Hf3Ge2 on germanium(111) was studied in r2SCAN with HSE06 band edges, where its Schottky barrier Φ_n equals 0.40 eV and its Schottky barrier Φ_p equals 0.25 eV.

Within r2SCAN+rVV10 with HSE06 band edges, the ScPt(110)/orthorhombic perovskite barium titanate (010) interface (remark: this method failed a lab check: a barrier's change between two metals on one substrate) is found to have a Schottky barrier Φ_n of 0.14 eV and a Schottky barrier Φ_p of 3.37 eV.

Se_As at the Au(001)/GaAs(001) interface (1.56×10¹⁴/cm²) was studied in r²SCAN (remark: a lone dopant may differ; an idealized interface; this method failed its lab check on Si and Ge), where its Φ_Bn equals 0.29 eV and its valence-band Schottky barrier equals 0.67 eV.

HfW2 on Ge(111) was studied in r2SCAN with HSE06 band edges (remark: this method failed its lab check), where its Schottky barrier Φ_n equals 0.55 eV and its Schottky barrier Φ_p equals 0.10 eV.

copper(111) bonded to sodium tantalate (120) was studied in r2SCAN+rVV10 with HSE06 band edges, where its Schottky barrier Φ_n equals 0.204 eV.

Within r2SCAN with HSE06 band edges, sodium on indium arsenide (110) (remark: this method failed a lab check: a barrier's change between two contacts on one III–V crystal; this method failed a lab check: a barrier's change between two nitrides or other such compounds on Si or Ge) is found to have a Schottky barrier Φ_n of -0.696 eV and a Schottky barrier Φ_p of 0.945 eV.

titanium nitride (001) bonded to strontium oxide (001) was studied in r2SCAN+rVV10 with HSE06 band edges, where its Schottky barrier Φ_n equals 1.37 eV.

the PtAl(110)/calcium orthostannate (101) interface was studied in r2SCAN+rVV10 with HSE06 band edges (remark: this method failed a lab check: a barrier's change between two metals on one substrate), where its Schottky barrier Φ_n equals 1.13 eV and its Schottky barrier Φ_p equals 3.34 eV.

Within r2SCAN+rVV10 with HSE06 band edges, the Ti3AlN(110)/zinc selenide (110) interface (remark: this method failed a lab check: a barrier's change between two metals on one substrate) is found to have a Schottky barrier Φ_n of 0.848 eV and a Schottky barrier Φ_p of 1.49 eV.

V3Ir on AlGaN2(0001) was studied in r2SCAN with HSE06 band edges (remark: this method failed its lab check), where its Schottky barrier Φ_n equals 0.73 eV and its Schottky barrier Φ_p equals 3.45 eV.

Within r2SCAN with hybrid band edges, a TiO1.71N0.19/4H-SiC stack (remark: a learned potential made the glass; this method failed a lab check: barrier for electrons) is found to have a conduction-edge offset (TiO1.71N0.19 relative to 4H-SiC) of -0.637 eV.

the ruthenium dioxide (100)/gallium(III) selenide (010) interface was studied in r2SCAN+rVV10 with HSE06 band edges (remark: this method failed a lab check: a barrier's change between two metals on one substrate), where its Schottky barrier Φ_n equals 1.50 eV and its Schottky barrier Φ_p equals 0.560 eV.

the B13C2(0001)/silicon diselenide (100) interface was studied in r2SCAN+rVV10 with HSE06 band edges (remark: this method failed a lab check: a barrier's change between two metals on one substrate), where its Schottky barrier Φ_n equals 0.94 eV and its Schottky barrier Φ_p equals 1.72 eV.

the silver(100)/lanthanum phosphide (100) interface, fit 2 was studied in r2SCAN+rVV10 with HSE06 band edges (remark: this method failed a lab check: a barrier's change between two metals on one substrate), where its Schottky barrier Φ_n equals -0.512 eV and its Schottky barrier Φ_p equals 0.587 eV.

lanthanum hexaboride on aluminum nitride (10-10) was studied in r2SCAN with HSE06 band edges (remark: this method failed its lab check), where its Schottky barrier Φ_n equals 2.48 eV and its Schottky barrier Φ_p equals 3.13 eV.

Within r2SCAN+rVV10 with HSE06 band edges, the LaRh(010)/cubic lanthanum aluminate (110) interface (remark: this method failed a lab check: a barrier's change between two metals on one substrate) is found to have a Schottky barrier Φ_n of 0.65 eV and a Schottky barrier Φ_p of 4.21 eV.